{"compound": "tetragonal Fe2B", "method": "DFT-PBEsol", "current-weighted electron mean free path at 300 K [nm]": 6.5, "current spin polarization (majority spin positive) [%]": 48}
{"compound": "Fe7Ni", "space_group": "#229", "method": "DFT-PBEsol", "current-weighted electron mean free path at 300 K [nm]": 13, "current spin polarization (majority spin positive) [%]": 82}
{"compound": "D019 Fe3Ga", "method": "DFT-PBEsol", "current-weighted electron mean free path at 300 K [nm]": 7.3, "current spin polarization (majority spin positive) [%]": 44}